DFT results

crystal	symmetry	functional	result
O6 Pb1 Ru2	P3̄1m, no. 162	MACE-MPA-0 (machine-learned potential)	unit cell volume (9 atoms) 128.4 Å³
magnesium telluride (MgTe)	P6₃/mmc, no. 194	r2SCAN+rVV10	unit cell volume 207.9 Å³; number of atoms in the cell 8
Fe2Co3In	C2/m	PBEsol	unit cell volume (Z = 2) 146.4 Å³
ordered AlP₀.₅As₀.₅	P3m1, no. 156	r2SCAN	unit cell volume (4 atoms) 86.59 Å³; volume per atom 21.65 Å³
Al1 B1 N2	P6̄m2, no. 187	r2SCAN+rVV10	unit cell volume (4 atoms) 44.36 Å³
As4 In2 Sr3	C2/m, no. 12	PBEsol	unit cell volume (18 atoms) 530.5 Å³
Ag2 Cd1 Mg1 Sc2 Te6	P1, no. 1	PBEsol	unit cell volume 397.2 Å³; number of formula units Z 1
YP	Fm-3m	PBEsol	unit cell volume 175.9 Å³; number of atoms in the cell 8; volume per atom 21.99 Å³
Ag1 B10 Cd1 Hf4 Mg2 Na2	P3m1, no. 156	r2SCAN	unit cell volume 261.4 Å³; number of formula units Z 1; volume per atom 13.07 Å³
ReW3O12	Im-3m	PBEsol+U	unit cell volume (32 atoms) 434.2 Å³
Be2 S3 Te2 Zn3	R3m, no. 160	HSE06	unit cell volume (hexagonal axes, Z = 3) 632.1 Å³; volume per atom 21.07 Å³
Bi1 Li1 Te2	P3m1, no. 156	r2SCAN+rVV10	unit cell volume 128.0 Å³; number of formula units Z 1; volume per atom 31.99 Å³
Bi	I4/mmm	PBEsol	unit cell volume 60.22 Å³; number of atoms in the cell 2
CsCl-type ScIr	-	HSE06	unit cell volume 32.94 Å³; number of atoms in the cell 2
B4 Ga3 In1 O12	R32, no. 155	r2SCAN	unit cell volume (hexagonal axes) 569.0 Å³; number of formula units Z 3
Mg1 O6 Pt3	C2/m, no. 12	HSE06	unit cell volume (Z = 2) 245.2 Å³